First-principles data

| crystal | symmetry | method | result |
|---|---|---|---|
| I41md NbP(103) on I-43d Bi4Ge3O12(110) | - | r²SCAN+rVV10 | shortest distance across 1.63 Å; interface dipole 0.43 eV |
| Sr₂LaPaBi₄ | P2/m | r²SCAN+rVV10 | calculated least direct gap 0.48 eV; calculated band gap with spin-orbit coupling 0.12 eV |